compound & space group & functional & cell volume [Å³] & number of formula units Z \\
\hline
Ca$_{3}$Cl$_{3}$Sb & Pm$\bar{3}$m, cubic & PBEsol & 204.2 & 1 \\